First-principles data

* Li1 O8 in R-3m: r²SCAN with spin–orbit coupling MAE/V -0.29 MJ/m³, magnetocrystalline anisotropy (MCA) -0.025 meV per magnetic atom, spin magnetization 0.32 T
* Zr3NiRu2Ga3 in P-62m: r2SCAN bare Drude plasma energy 3.33 eV, minimum unscreened ħω_p over polarizations 2.23 eV, lowest plasmon frequency 16.72 eV, percentage of solar radiation absorbed by an opaque slab 43 %, visible light transmittance of a 10 nm film 20 %, spectral width of the indefinite-permittivity range 0.00 eV
* CaCuSi4O10 in P4/ncc: r2SCAN net magnetization 0.06 μ_B/atom
* O7 V3 in Pmmn: r²SCAN+U+rVV10 shifted to the HSE06 gap calculated energy difference ΔE (absorption onset minus band gap) 0.24 eV, photon energy at which the direct absorption coefficient reaches 10 μm⁻¹ 2.43 eV, absorption coefficient at 589 nm from direct transitions 0.00 per μm, limiting efficiency of a 0.5-micrometre-thick solar cell based on the direct absorption spectrum 10.3 %
* Nb1 O4 V1 in Cmm2: r²SCAN+U (remark: without LO-TO splitting) highest optical phonon frequency at Γ 796 cm-1
* La3Cu3Sb4 in I-43d, Mg on La's site, in the growth that favours it most: r²SCAN with HSE06 band edges defect formation energy of the 0 charge state for EF at the valence band edge 1.28 eV, defect formation energy of the -1 charge state for EF at the valence band edge 1.30 eV
* double perovskite Ba2ZnMoO6 (100), terminated by a half layer of Ba, with O beneath, from the bulk band edges: r2SCAN surface electron affinity 1.69 eV
* AuInSnSe3 in Cmcm: r²SCAN+rVV10 shifted to the HSE06 gap refractive index n (λ → ∞) 3.66, high-frequency relative permittivity 13.4, n at 589 nm 4.73, zero-frequency electronic birefringence Δn(0) 0.250, birefringence Δn at 589 nm 0.568, photon energy at which the direct absorption coefficient reaches 1 μm⁻¹ 0.80 eV
* Ca2MnCrO6 in P-1: HSE06 calculated band-gap energy 1.98 eV
* Lu4S4TeSe in C2/m, on the lattice of Y4S4TeSe: PBEsol lowest optical-branch frequency at the BZ center (negative for an imaginary mode) 24.39 cm-1
* amorphous Hf2Si2O5N2, As on Si's site, mean over sites: HSE06 (remark: this method missed its lab check in oxides; a learned potential made the glass) vertical charge transition level above the VBM, charge 0 to +1 0.41 eV, vertical transition level (0 → +1), depth below the conduction band minimum 3.98 eV, vertical charge transition level above the VBM, charge 0 to -1 3.21 eV, vertical transition level (0 → -1), depth below the conduction band minimum 1.18 eV
* Au6 In1 Pd1 in I4/mmm: r2SCAN cell volume per atom 17.5 Å^3/atom
* PtAl in P2/m: PBEsol (remark: doubtful: it relaxed to a cell whose proportions differ from the given one's by over 8%) cell volume per atom 14.3 Å^3/atom
* Au2 Ba1 Ca2 in I4/mmm: r2SCAN average net Bader charge per Ba atom 1.21 e, average net Bader charge per Ca atom 1.23 e, average net Bader charge per Au atom -1.83 e
* α-cristobalite GeO2 in P4_12_12: r2SCAN E_f -1.75 eV/atom; vs lab value: GeO2 (β, trigonal, P3121): formation enthalpy -555 kJ/mol
* Ni1 Pd2 Zn3 in P4/mmm: r2SCAN reflectance at a wavelength of 450 nm 51 %, reflectance at a wavelength of 550 nm 53 %, reflectance at a wavelength of 633 nm 60 %, reflectance at a wavelength of 650 nm 62 %